formula	space group	method	result
trigonal F6Na2U	#147	r2SCAN+U	298 K rms displacement ⟨u_c²⟩^(1/2) of sodium atoms 0.190 angstrom; √⟨u_⊥c²⟩ of Na at 298 K 0.126 angstrom; 298 K rms displacement ⟨u_c²⟩^(1/2) of uranium atoms 0.073 angstrom; √⟨u_⊥c²⟩ of U at 298 K 0.072 angstrom; 298 K rms displacement ⟨u_c²⟩^(1/2) of fluorine atoms 0.118 angstrom; √⟨u_⊥c²⟩ of F at 298 K 0.111 angstrom
orthorhombic MgMn5Rh6	#71	r2SCAN	net spin moment 0.00 μB/atom